Calculated properties

Compound; Space group; Case; Functional; Result
Ga2RuY; P21/m; -; DFT (r2SCAN); bulk resistivity times mean free path along the axis where the product is largest 23.1 ×10⁻¹⁶ Ω m²
InZn5Ni6; Immm; -; DFT (r2SCAN); "imaginary part of the interband dielectric function at 3 eV 6.3; imaginary part of the interband dielectric function at 5 eV 6.4"
SnSrTeO6; P312; Sr-site vacancy, in the growth that favours it most; r2SCAN with HSE06 band edges; "charge-state +1 formation energy (E_F at the VB maximum) 4.70 eV; charge-state -1 formation energy (E_F at the VB maximum) 7.14 eV; charge-state -2 formation energy (E_F at the VB maximum) 8.86 eV"
Ba2P7I; P21/m; -; r2SCAN+rVV10; "average Bader volume per Ba atom 27.4 Å3; average Bader volume per P atom 24.0 Å3; average Bader volume per I atom 42.7 Å3"